Computed values

ordered SnSe0.5S0.5 (space group Pmc2_1, No. 26), temperature: 900, bands: hse06, carriers: holes, doping: 19 / strained cells' levels (r²SCAN, without spin-orbit coupling) / holes' deformation potential 4.0 eV
Cu2AuVSe4 (space group P-42m, No. 111), temperature: 600, bands: hse06, carriers: holes, doping: 19 / strained cells' levels (r²SCAN, without spin-orbit coupling) / holes' deformation potential 1.1 eV